{"compound": "RuNb3", "space_group": "Fm-3m, No. 225", "system": "at 15 GPa", "method": "PBEsol+DMFT", "electronic specific heat coefficient [mJ/(mol K²)]": 5.412}
{"compound": "tetragonal dimolybdenum nitride (Mo2N)", "system": "+2.4% uniaxial strain along [110]", "method": "PBEsol+DMFT", "electronic specific heat coefficient [mJ/(mol K²)]": 5.835}
{"compound": "ω-iron (Fe)", "space_group": "P6/mmm, No. 191", "method": "PBEsol+DMFT", "electronic specific heat coefficient [mJ/(mol K²)]": 25.82, "expt.": "Fe (Im-3m): Sommerfeld coefficient 4.98 mJ/(mol K²) (low temperature, low-temperature heat capacity)"}
{"compound": "BaAg2In2", "space_group": "I4/mmm", "method": "r2SCAN", "formation energy relative to the convex hull [meV/atom]": 53, "cohesive energy [eV/atom]": 2.86, "N(E_F) [per eV per atom]": 0.56, "bare Sommerfeld coefficient [mJ/(mol K²)]": 6.55, "density [g/cm^3]": 7.16}
{"compound": "Ir3EuGe7", "space_group": "R-3c, No. 167", "method": "r2SCAN", "formation energy relative to the convex hull [meV/atom]": 0.0, "cohesive energy [eV/atom]": 5.06, "N(E_F) [per eV per atom]": 0.33, "bare Sommerfeld coefficient [mJ/(mol K²)]": 8.5, "density [g/cm^3]": 10.93, "E_form (SOC) [eV/atom]": -0.438}
{"compound": "Ru2TaSc", "space_group": "P4/mmm, No. 123", "method": "r2SCAN", "formation energy relative to the convex hull [meV/atom]": 0.0, "cohesive energy [eV/atom]": 6.82, "N(E_F) [per eV per atom]": 0.18, "bare Sommerfeld coefficient [mJ/(mol K²)]": 1.68, "density [g/cm^3]": 11.09, "E_form (SOC) [eV/atom]": -0.680}
{"compound": "Ru2RhGa3", "space_group": "Cmmm", "method": "r2SCAN", "formation energy relative to the convex hull [meV/atom]": 2, "cohesive energy [eV/atom]": 4.92, "N(E_F) [per eV per atom]": 0.53, "bare Sommerfeld coefficient [mJ/(mol K²)]": 7.44, "density [g/cm^3]": 10.57}
{"compound": "Al2Ti6O", "space_group": "P-3m1, No. 164", "method": "r2SCAN", "formation energy relative to the convex hull [meV/atom]": 0.0, "cohesive energy [eV/atom]": 5.16, "N(E_F) [per eV per atom]": 0.68, "bare Sommerfeld coefficient [mJ/(mol K²)]": 14.31, "density [g/cm^3]": 4.39}
{"compound": "AuRhTa", "space_group": "I4mm, No. 107", "system": "-3.6% biaxial strain in the (001) plane", "method": "PBEsol+DMFT", "electronic specific heat coefficient [mJ/(mol K²)]": 4.254}
{"compound": "AlPtMn2", "space_group": "I-4m2, No. 119", "method": "r2SCAN", "formation energy relative to the convex hull [meV/atom]": 4, "cohesive energy [eV/atom]": 4.56, "N(E_F) [per eV per atom]": 0.44, "bare Sommerfeld coefficient [mJ/(mol K²)]": 4.16, "density [g/cm^3]": 9.61, "E_form (SOC) [eV/atom]": -0.619}
{"compound": "RuCaBa2O6", "space_group": "Fm-3m, No. 225", "method": "PBEsol+DMFT", "remark": "not the ground state", "electronic specific heat coefficient [mJ/(mol K²)]": 52.52}
{"compound": "GaPtCuO4", "space_group": "Imma, No. 74", "method": "r2SCAN", "phonon contribution to the entropy (T = 50 K) [J/(mol K)]": 10.5, "phonon contribution to the entropy (T = 100 K) [J/(mol K)]": 37.1, "phonon contribution to the entropy (T = 200 K) [J/(mol K)]": 91.0, "phonon contribution to the entropy (T = 298 K) [J/(mol K)]": 139.3, "phonon contribution to the entropy (T = 600 K) [J/(mol K)]": 244.3, "phonon contribution to the entropy (T = 1000 K) [J/(mol K)]": 329.7}